Calculated properties

According to r²SCAN+U, Sr3NiPtO6 (#167) (at 300 K) has a lattice thermal conductivity along the a axis within a single 100 nm grain of 2.2 W/m-K, a lattice contribution to the thermal conductivity along b within one grain of size 100 nm of 2.2 W/m-K and a phonon thermal conductivity in the c direction inside one 100 nm grain of 3.0 W/m-K.